DFT results

r²SCAN+rVV10 run on NbN(10-10) [P-6m2] grown on K2SiF6(111) [Fm-3m] finished: minimum atom–atom distance between film and substrate = 2.91 Å, interface dipole potential = 0.53 eV
r²SCAN+rVV10 run on NbRu(101) [P4/mmm] grown on ZnCl2(010) [Pna2_1] finished: minimum atom–atom distance between film and substrate = 2.37 Å, interface dipole potential = -0.34 eV
r²SCAN+rVV10 run on TaO2(100) [P4_2/mnm] grown on GaAs(110) [F-43m] finished: minimum atom–atom distance between film and substrate = 1.98 Å
r²SCAN+rVV10 run on CdSnP2(100) [I-42d] grown on CdS(100) [F-43m], coincidence cell 2 finished: d_min across the interface = 2.49 Å
r²SCAN+rVV10 run on Mo(100) [Im-3m] grown on SrIn2O4(001) [Pnma] finished: minimum atom–atom distance between film and substrate = 2.11 Å, interface dipole potential = 0.57 eV
r²SCAN+rVV10 run on CaF2(111) [Fm-3m] grown on SiO2(110) [I-42d] finished: minimum atom–atom distance between film and substrate = 1.60 Å
r²SCAN+rVV10 run on Mo2GaC(0001) [P6_3/mmc] grown on BiVO4(001) [Pbcn] finished: minimum atom–atom distance between film and substrate = 2.03 Å, interface dipole potential = -0.217 eV
r²SCAN+rVV10 run on Fm-3m Au(111) on P63/mmc InSe(0001) finished: minimum atom–atom distance between film and substrate = 2.73 Å, interface dipole potential = 0.692 eV
r²SCAN+rVV10 run on Pm-3m Ti3AlN(110) on Pa-3 MgTe2(110) finished: minimum atom–atom distance between film and substrate = 2.68 Å, interface dipole potential = -1.05 eV
r²SCAN+rVV10 run on Pnnm OsP2(101) on F-43m InP(100) finished: minimum atom–atom distance between film and substrate = 2.12 Å
r²SCAN+rVV10 run on Au(100) [Fm-3m] grown on RuSi(100) [P2_13] finished: minimum atom–atom distance between film and substrate = 2.40 Å, interface dipole potential = 0.46 eV
r²SCAN+rVV10 run on Fm-3m Al(110) on I-4 BAsO4(100) finished: minimum atom–atom distance between film and substrate = 1.74 Å, interface dipole potential = -1.10 eV
r²SCAN+rVV10 run on Im-3m V(100) on P21/c Ag2SiS3(001) finished: minimum atom–atom distance between film and substrate = 2.30 Å, interface dipole potential = -0.73 eV
r²SCAN+rVV10 run on VNi3(001) [I4/mmm] grown on SiS2(010) [Ibam] finished: minimum atom–atom distance between film and substrate = 2.12 Å, interface dipole potential = -0.34 eV
r²SCAN+rVV10 run on Ti3Se4(11-20) [P6_3/m] grown on CdSe(10-10) [P6_3mc] finished: minimum atom–atom distance between film and substrate = 2.63 Å, interface dipole potential = -0.250 eV
r²SCAN+rVV10 run on CrB(010) [Cmcm] grown on MgGeO3(110) [C2/c] finished: minimum atom–atom distance between film and substrate = 1.72 Å, interface dipole potential = 0.10 eV
r²SCAN+rVV10 run on TaN(11-20) [P-62m] grown on Mg(0001) [P6_3/mmc] finished: minimum atom–atom distance between film and substrate = 2.08 Å
r²SCAN+rVV10 run on PtGe2(010) [Pnnm] grown on BaSrTi2O6(110) [I4mm] [perovskite (100)] finished: minimum atom–atom distance between film and substrate = 1.88 Å, interface dipole potential = 0.80 eV
r²SCAN+rVV10 run on MoB(001) [I4_1/amd] grown on AlInP2(100) [P-4m2] [zincblende (110)] finished: minimum atom–atom distance between film and substrate = 1.94 Å, interface dipole potential = 0.130 eV
r²SCAN+rVV10 run on TaN(10-10) [P-6m2] grown on CaAgP(10-10) [P-62m] finished: minimum atom–atom distance between film and substrate = 1.82 Å
r²SCAN+rVV10 run on NbP(001) [I4_1md] grown on ZrMo2(100) [Fd-3m] finished: minimum atom–atom distance between film and substrate = 2.51 Å
r²SCAN+rVV10 run on YZn(110) [Pm-3m] grown on GaGeTe(0001) [R-3m] finished: minimum atom–atom distance between film and substrate = 2.73 Å, interface dipole potential = -0.300 eV
r²SCAN+rVV10 run on BeF2(10-10) [P3_121] grown on P2O5(100) [Pnma] finished: minimum atom–atom distance between film and substrate = 1.69 Å
r²SCAN+rVV10 run on Fm-3m InTe(100) on Pca21 ZrO2(100) finished: minimum atom–atom distance between film and substrate = 2.30 Å, interface dipole potential = -0.295 eV